compound & symmetry & functional & remark & result \\
\hline
Hf3MoC2N2 & C2 & r2SCAN meta-GGA & - & conventional cell volume 185.2 Å³; number of formula units Z 2; volume per atom 11.58 Å³ \\
ordered Mg0.25Hg0.75Te & R3m & r2SCAN meta-GGA & - & unit-cell volume (hexagonal axes, 24 atoms) 841.7 Å³ \\
gallium carbide Ga4C3 & R-3m & r2SCAN-L & - & volume of the unit cell (hexagonal axes, 21 atoms) 261.6 Å³ \\
Fe-Rh-Pd compound Fe2Rh6Pd & C2/m & r2SCAN meta-GGA & - & unit cell volume (18 atoms) 245.2 Å³ \\
P3NO9 & Cc & HSE06 hybrid DFT & - & unit cell volume 664.0 Å³; number of atoms in the cell 52; volume per atom 12.77 Å³ \\
layered perovskite LiLaTiO4 & - & r2SCAN+rVV10 & - & unit-cell volume (Z = 2) 170.1 Å³ \\
rubidium palladium hydride Rb6PdH2 & C2/m & r2SCAN+rVV10 & - & unit-cell volume 987.1 Å³; number of atoms in the cell 18; volume per atom 54.84 Å³ \\
zinc iron oxide Zn2FeO3 & Cmc2_1 & r2SCAN+U & - & unit cell volume (Z = 4) 289.9 Å³ \\
thallium telluride Tl2Te5 & I4/m & PET-OMat-S (machine-learned potential) & - & unit-cell volume (Z = 2) 524.2 Å³; volume per atom 37.44 Å³ \\
In3AlGa2As3Sb3 & P31m & GGA-PBEsol & - & volume of the unit cell 341.9 Å³; number of atoms in the cell 12 \\
titanite (calcium titanium silicate) & C2/c & PBE0 & - & unit cell volume (32 atoms) 368.0 Å³ \\
NbMoGe4 & C2/m & PET-MAD-S 1.6 (machine-learned potential) & - & unit cell volume 187.3 Å³; number of atoms in the cell 12 \\
silver niobium bromide AgNbBr6 & R-3 & r2SCAN+rVV10 & - & unit cell volume (hexagonal axes, 24 atoms) 672.7 Å³ \\
Pb2AcPaSe6 & R3 & r2SCAN+rVV10 & - & conventional cell volume (hexagonal axes, Z = 3) 977.4 Å³; volume per atom 32.58 Å³ \\
niobium molybdenum arsenide NbMoAs2 & P-6m2 & GGA-PBEsol & - & cell volume 65.30 Å³; number of atoms in the cell 4 \\
BaCaNi4P4 & P4/mmm & GGA-PBEsol & - & conventional cell volume 157.8 Å³; number of formula units Z 1 \\
yttrium gallium aluminum nitride YGa2AlN4 & Pm & SCAN & - & conventional cell volume (8 atoms) 100.8 Å³ \\
L12 PtNi3 & Pm-3m & r2SCAN meta-GGA & - & cell volume 47.55 Å³; number of atoms in the cell 4; volume per atom 11.89 Å³ \\
manganese antimonide MnSb4 & Fmmm & MACE-MPA-0 (machine-learned potential) & doubtful & volume of the conventional unit cell (20 atoms) 551.4 Å³ \\
CaSiGeO5 & C2/c & r2SCAN meta-GGA & - & volume of the unit cell 346.2 Å³; number of formula units Z 4; volume per atom 10.82 Å³ \\
zirconium tin tungsten nitride ZrSnW2N6 & P1 & r2SCAN+rVV10 & - & unit cell volume 118.4 Å³; number of formula units Z 1 \\
vanadium manganese gallium carbide VMnGaC & P-3m1 & MACE-MPA-0 (machine-learned potential) & - & unit cell volume (Z = 2) 91.72 Å³ \\
manganese(III) metaphosphate & P-1 & r2SCAN+U & - & volume of the unit cell 325.8 Å³; number of formula units Z 2; volume per atom 12.53 Å³ \\
In4Al3GaS3Se5 & Pm & DFT-LDA & - & unit cell volume 400.7 Å³; number of formula units Z 1 \\
Fe & I-43m & r2SCAN meta-GGA & - & unit cell volume (58 atoms) 702.2 Å³ \\
Zr-Rh-Pd-Au compound ZrRhPdAu & Pmmm & DFT-LDA & - & conventional cell volume 62.54 Å³; number of atoms in the cell 4 \\
ceria (CeO2) & - & GGA-PBE & - & cell volume V 163.1 Å³; number of atoms in the cell 12 \\
potassium sodium chloride K11Na10Cl21 & C2/m & r2SCAN+rVV10 & - & volume of the conventional unit cell (84 atoms) 2220 Å³ \\
CSi2Ge3 & Imm2 & GGA-PBEsol & - & unit-cell volume 213.2 Å³; number of formula units Z 2; volume per atom 17.77 Å³ \\
ZrSn4S8Se2 & P3m1 & PBE+D3(BJ) & - & cell volume 344.7 Å³; number of formula units Z 1 \\
tantalum molybdenum nitride TaMo2N3 & R32 & r2SCAN meta-GGA & - & volume of the conventional unit cell (hexagonal axes) 185.8 Å³; number of atoms in the cell 18 \\
La2RhPdZn & P21/m & r2SCAN meta-GGA & - & conventional cell volume 231.5 Å³; number of atoms in the cell 10; volume per atom 23.15 Å³ \\